Computed values

With r²SCAN+U, we obtain for MgMnV2O6 (space group Cm, #8) a unit cell volume (20 atoms) of 251.2 Å³ and a volume per atom of 12.56 Å³.